Simulation summary

We ran PBEsol on Al5P2Sb3 (Imm2) (remark: doubtful) and found that its mean electronic relative permittivity is 10.80, its mean lattice thermal conductivity at 300 K is 23.53 W/(m K), its mean lattice thermal conductivity at 300 K with a single isotope of each element is 23.93 W/(m K) and its long-wavelength refractive index (mean over directions) is 3.286.

When Ca2AgIn (P4/mmm, tetragonal) is calculated with PBEsol (remark: without LO-TO splitting), the highest zone-center phonon frequency is 178 cm-1.

When K2Na3LiNi2O4 (C222) is calculated with r2SCAN (remark: doubtful: the average over energy may be far from the value at the Fermi level itself, and can even change the other way), the density of states within about 0.4 eV of the Fermi level is 0.448 states/eV per atom.

When Zr7O8N4 (P-1, triclinic) is calculated with r2SCAN, the energy above hull is 18 meV/atom, the cohesive energy is 7.32 eV/atom and the density is 5.84 g/cm³.

We ran PBEsol on SrZnC2O6 (R-3, rhombohedral) (ε_biax = +1.5% in the (10-10) plane) and found that its lowest optical phonon at the zone centre (negative if imaginary) is 86.27 cm⁻¹, its mean electronic relative permittivity is 3.038 and its long-wavelength refractive index (mean over directions) is 1.743.

When Fr2LiTaS4 (Fddd, orthorhombic) is calculated with r²SCAN+rVV10, the mean Bader basin volume (Fr) is 44.1 Å³, the mean Bader basin volume (Li) is 3.4 Å³, the mean Bader basin volume (Ta) is 14.5 Å³ and the mean Bader basin volume (S) is 37.9 Å³.

When a neutral N-on-Hf antisite in HfMoN2 (P-6m2) (32-atom cell) is calculated with r2SCAN, the mean outward shift of the defect site's first shell of neighbours is -0.357 Å and the largest shift of a host atom is 0.657 Å.

We ran HSE06 on Hf4RhAu (P4/mmm) and found that its density of states within about 0.4 eV of the Fermi level is 0.443 states/eV per atom.

When CdHgSe2 (Cm) is calculated with BEEF-vdW, the volume is 31.3 Å³/atom.

When boron at the carbon position (B_C) (site 2 of 5) in Si8C7Ge (Pmm2, orthorhombic) (sublattice concentration 1/14) is calculated with r2SCAN, the density of states within about 0.4 eV of the Fermi level is 0.022 states/eV per atom.

When ordered Ga0.4Al0.6P0.8As0.2 (Imm2, orthorhombic) is calculated with r2SCAN, the lowest optical phonon at the zone centre (negative if imaginary) is 81.30 cm⁻¹.

We ran r2SCAN on Na3Ag3HgF8 (R-3m, rhombohedral) and found that its calculated band gap is 1.65 eV.